Computed values

Within DFT (r2SCAN), CaMgGa2Al2 in P-3m1 is found to have a 11 component of the elastic stiffness tensor in Voigt notation of 103 GPa, a 12 component of the elastic stiffness tensor in Voigt notation of 35.9 GPa, a 13 component of the elastic stiffness tensor in Voigt notation of 33.4 GPa, a 33 component of the elastic stiffness tensor in Voigt notation of 72.3 GPa, a 44 component of the elastic stiffness tensor in Voigt notation of 35.3 GPa and a 14 component of the elastic stiffness tensor in Voigt notation of -7.2 GPa.
Within WC, In4NP2As in P3m1 is found to have an atomic volume of 24 Å³ per atom.
Al on Sn's site in Cu2HgSnTe2Se2 in C2 was studied in hybrid DFT (HSE06), where its E(0/-) - E_VBM equals 0.04 eV and its E_CBM - E(0/-) equals 0.33 eV.
LiWSbO6 in Pbcn, #60 was studied in hybrid DFT (HSE06), where its computed Eg^dir equals 3.27 eV.
Within r2SCAN+D3, bixbyite diindium trioxide is found to have a static dielectric constant ε0 of 10.
Within DFT (r2SCAN), InNb3O6 in P21/c, #14 is found to have a formation energy of -2.5 eV/atom.
Within DFT (r2SCAN), CaY5 in Amm2 is found to have a density of states at the Fermi energy of 0.82 per eV per atom.
BaCr3(BO3)4 in R32, #155 was studied in r2SCAN+U, where its ωp equals 0.64 eV, its RMS Fermi velocity equals 0.63 ×10⁵ m/s, its ρλ equals 84.2 ×10⁻¹⁶ Ω m², its minimum plasma frequency equals 0.57 eV, its largest principal plasma frequency equals 0.75 eV and its resistivity scaling figure of merit ρλ for the best axis equals 63.0 ×10⁻¹⁶ Ω m².
Within r2SCAN+rVV10, a-C65B18N17 (ρ = 3.217 g/cm³) (remark: a learned potential made the glass) is found to have a Young's modulus of elasticity of 668 GPa, an average coordination number Z of 3.69, a mean bond length ⟨d⟩ of 1.519 Å, a ΔE_form of 0.283 eV/atom and a hydrostatic pressure P of 21 GPa.
scheelite zirconium orthogermanate was studied in hybrid DFT (HSE06), where its computed Eg^dir equals 5.90 eV.
CeAgTeS in R-3m, #166 was studied in r2SCAN+rVV10, where its effective mass of electrons in the (001) plane equals 4.6 mₑ and its effective electron mass in the c direction equals 23 mₑ.
Rb2AuI5 in I4mm was studied in r2SCAN+rVV10, where its electron band mass equals 0.26 mₑ.
Rb3KCu2F9 in P-3m1, #164 was studied in DFT (r2SCAN), where its absolute value of the nuclear quadrupole coupling constant of copper equals 72.0 MHz and its highest Cu NQR frequency equals 36.0 MHz.
a-Se62As17Ge11Si10 was studied in r2SCAN+rVV10 (remark: a learned potential made the glass), where its density ρ equals 3.918 g cm⁻³, its Young's modulus of elasticity equals 13.232 GPa, its average coordination number Z equals 2.593, its mean bond length ⟨d⟩ equals 2.371 Å and its ΔE_form equals -0.210 eV/atom.
Within DFT (r2SCAN), CsAsOF4 in P21/c is found to have a vibrational free energy at 50 K of 59 meV per atom, a vibrational free energy at 100 K of 55 meV per atom, a vibrational free energy at 200 K of 39 meV per atom, a vibrational free energy at 298 K of 15 meV per atom, a vibrational free energy at 600 K of -94 meV per atom and a vibrational free energy at 1000 K of -295 meV per atom.
The (010) surface of Ga3AlN4 in Pm (ending in Ga2N2 over GaAlN2, from the bulk band edges) was studied in hybrid DFT (HSE06), where its E_vac − E_CBM equals 2.8 eV.
Within r2SCAN-L, potassium metatantalate in Pm-3m, #221 (-0.5% biaxial strain in the (110) plane) is found to have an electron band mass of 0.42 mₑ. In the lab, KTaO3 (Pm-3m) shows an electron mass of 0.5 m_e (density-of-states, degenerate n-type, Schottky barrier tunnelling).
Within PET-MAD-S 1.6 (machine-learned potential), Ra2BaSr3Se6 in Cm is found to have a formation energy of -2.3 eV/atom.
LiZr10CoPd10Pb10 in C222, #21 was studied in DFT (PBEsol) (remark: the magnetic order is undecided), where its maximum atomic magnetic moment μ_max equals 1.04 μB, its spontaneous magnetization equals 0.00 T, its absolute DOS spin polarization at EF equals 0.00 % and its energy change from FM to the most stable non-FM ordering equals -2 meV per magnetic atom.
RbK3Ag2Bi2 in Pm, #6 was studied in r2SCAN+rVV10, where its 4p orbital population per Rb atom (occupied states) equals 6.0, its Rb 4p-band center vs. VBM (occupied states) equals -11.88 eV, its 3p orbital population per K atom (occupied states) equals 6.0, its K 3p-band center vs. VBM (occupied states) equals -14.68 eV, its 4d orbital population per Ag atom (occupied states) equals 9.9 and its Ag 4d-band center vs. VBM (occupied states) equals -3.85 eV.
Within DFT (r2SCAN), Ag3Rh2NpS6 in C2/m is found to have a convex hull distance ΔE_hull of 51 meV per atom, an E_coh per atom of 4.20 eV/atom, a density ρ of 7.25 g cm⁻³ and a ΔEf with SOC of -0.715 eV/atom.
Within r2SCAN+rVV10, Na2GeSe3 in P21/c, #14 is found to have a 44 component of the elastic stiffness tensor in Voigt notation of 11.5 GPa, a 55 component of the elastic stiffness tensor in Voigt notation of 10.7 GPa, a 66 component of the elastic stiffness tensor in Voigt notation of 6.3 GPa, a 15 component of the elastic stiffness tensor in Voigt notation of 3.1 GPa, a 25 component of the elastic stiffness tensor in Voigt notation of -2.7 GPa and a 35 component of the elastic stiffness tensor in Voigt notation of -7.0 GPa.
Within DFT (r2SCAN), Pr5As2O10Cl in C2/m, #12 is found to have a highest polar LO phonon frequency of 763 cm⁻¹.
Within DSH, BeZnSeTe in R3m, #160 (+4.5% uniaxial strain along [1-100], other dimensions held) is found to have a computed Eg^dir of 2.455 eV.
Within r2SCAN+rVV10, C2H6ONCl in P21/m, #11 is found to have a convex hull distance ΔE_hull of 119 meV per atom, an E_coh per atom of 4.05 eV/atom and a density ρ of 1.49 g cm⁻³.
Sc3FeAl3Ge2 in P-62m was studied in r2SCAN+SOC, where its Sc orbital moment for magnetization along the c axis equals -0.002 μB and its orbital moment per Sc atom (M ∥ a) equals 0.000 μB.
Within DFT (r2SCAN), Zr2TiV in Fm-3m, #225 is found to have a mean Bader charge on zirconium atoms of 0.45 e, a mean Bader charge on titanium atoms of 0.10 e and a mean Bader charge on vanadium atoms of -0.99 e.
Within r2SCAN+rVV10, dehydroxylated pyrophyllite (Al2Si4O11) in P-1 (at 300 K) is found to have a volumetric heat capacity at constant volume of 1.95 MJ/(m³ K).
K3H2At3 in P-1, #2 was studied in r2SCAN+rVV10, where its formation energy equals -1.1 eV/atom.
Within r2SCAN+U, YBiFe2O6 in R3, #146 is found to have a 3d orbital population per Fe atom (occupied states) of 5.7, a Fe 3d-band center vs. VBM (occupied states) of -5.70 eV, a 2p orbital population per O atom (occupied states) of 5.1 and an O 2p-band center vs. VBM (occupied states) of -2.82 eV.
N substituting for O (site 2 of 4) in FeNbO4 in C2/m (1 in 24) was studied in DFT (r2SCAN) (remark: not the ground state), where its net μ_spin per cell equals 29 μB and its largest atomic spin magnetic moment equals 4.013 μB.
In2AlP3 in Imm2, #44 (on the lattice of In2AlAs3) was studied in AM05, where its lowest zone-center optical phonon frequency (negative if imaginary) equals 72.99 cm⁻¹.